Simulation summary

According to r²SCAN, Co₃Ni₇ [Amm2, No. 38] has an energy above hull of 11 meV/atom, a cohesive energy of 4.68 eV/atom, a states at Fermi level of 0.84 per eV per atom, an unenhanced Sommerfeld coefficient of 19.8 mJ/(mol K²) and a density of 9.21 g/cm³.
According to r²SCAN, MgPd₆Au [P4/mmm, No. 123] has an energy above hull of 18 meV/atom, a cohesive energy of 3.99 eV/atom, a states at Fermi level of 1.02 per eV per atom, an unenhanced Sommerfeld coefficient of 19.28 mJ/(mol K²), a density of 11.62 g/cm³ and a formation energy with spin-orbit coupling of -0.276 eV/atom.
According to r²SCAN, PtGa with Ni on 1 of 12 Pt sites and Al on 4 of 12 Ga sites has a volume change on forming from the elements of -11.7 %, a heat of formation of -0.796 eV/atom and an energy above competing phases of 0.0013 eV/atom.
At the r²SCAN+rVV10, harmonic, at constant volume level, RuW₇S₁₆ [Cm, No. 8] (remark: relaxed again to a volume 8% larger than its try's) shows a harmonic heat capacity at 298 K by r2SCAN of 506 J/(mol K).
At the PBEsol+DMFT level, YNbN₂ [P3m1, No. 156] (P3m1 order with 25% unlike pairs) shows an electronic heat capacity coefficient γ of 1.604 mJ/(mol K²).
According to r²SCAN+rVV10, Rb₂TiP₂ [Ibam, No. 72] has a vibrational entropy (50 K) of 34.0 J/(mol K), a vibrational entropy (100 K) of 80.5 J/(mol K), a vibrational entropy (200 K) of 146.0 J/(mol K), a vibrational entropy (298 K) of 190.5 J/(mol K), a vibrational entropy (600 K) of 274.5 J/(mol K) and a vibrational entropy (1000 K) of 337.0 J/(mol K).
According to r²SCAN, La₃Bi₃O₁₁ [Pn3̄, No. 201] has an energy above hull of 92 meV/atom, a cohesive energy of 5.13 eV/atom, a states at Fermi level of 0.23 per eV per atom, an unenhanced Sommerfeld coefficient of 9.4 mJ/(mol K²), a density of 7.96 g/cm³ and a formation energy with spin-orbit coupling of -2.115 eV/atom.
According to r²SCAN, Sc₃Ag₉Zn₂ [Immm, No. 71] has an energy above hull of 143 meV/atom, a cohesive energy of 3.00 eV/atom, a states at Fermi level of 0.60 per eV per atom, an unenhanced Sommerfeld coefficient of 19.9 mJ/(mol K²) and a density of 7.94 g/cm³.
According to r²SCAN+rVV10, Tl₂U₃S₈ [C2/m, No. 12] has an energy above hull of 69 meV/atom, a cohesive energy of 4.95 eV/atom, a states at Fermi level of 0.09 per eV per atom, an unenhanced Sommerfeld coefficient of 2.6 mJ/(mol K²), a density of 5.90 g/cm³ and a formation energy with spin-orbit coupling of -1.306 eV/atom.
At the r²SCAN level, TiWB₃ [Cmcm, No. 63] shows an energy above hull of 2 meV/atom, a cohesive energy of 7.06 eV/atom, a states at Fermi level of 0.25 per eV per atom, an unenhanced Sommerfeld coefficient of 3.00 mJ/(mol K²), a density of 9.51 g/cm³ and a formation energy with spin-orbit coupling of -0.809 eV/atom.
According to r²SCAN, EuMnPO [Pmc2₁, No. 26] has an energy above hull of 216 meV/atom, a cohesive energy of 4.60 eV/atom, a states at Fermi level of 0.73 per eV per atom, an unenhanced Sommerfeld coefficient of 6.88 mJ/(mol K²) and a density of 5.24 g/cm³.
According to r²SCAN+rVV10, Ag₂HgGeTeSe₃ [Cm, No. 8] has an isochoric heat capacity (50 K) of 98.4 J/(mol K), an isochoric heat capacity (100 K) of 152.8 J/(mol K), an isochoric heat capacity (200 K) of 184.8 J/(mol K), an isochoric heat capacity (298 K) of 192.8 J/(mol K), an isochoric heat capacity (600 K) of 197.6 J/(mol K) and an isochoric heat capacity (1000 K) of 199.2 J/(mol K).
According to r²SCAN, Nd₂Rh₂In [P4/mbm, No. 127] has an energy above hull of 25 meV/atom, a states at Fermi level of 0.61 per eV per atom, an unenhanced Sommerfeld coefficient of 7.15 mJ/(mol K²) and a density of 8.96 g/cm³.
According to r²SCAN, NaAgIrCl6 [P-31c] has an energy above hull of 34 meV/atom, a cohesive energy of 3.04 eV/atom, a states at Fermi level of 0.49 per eV per atom, an unenhanced Sommerfeld coefficient of 10.44 mJ/(mol K²), a density of 4.30 g/cm³ and a formation energy with spin-orbit coupling of -0.965 eV/atom.
At the GGA-PBEsol level, CaSn3Te4 [Pm-3m] shows a mean linear thermal expansion coefficient at 300 K of 21.26 10⁻⁶/K, a mean Grüneisen parameter at 300 K of 2.346, a heat capacity at constant pressure at 300 K of 204.80 J/(mol K) and an entropy at 298.15 K of 387.92 J/(mol K).
At the PBEsol+DMFT level, Hf₂TiN [Cmmm, No. 65] shows an electronic heat capacity coefficient γ of 6.616 mJ/(mol K²).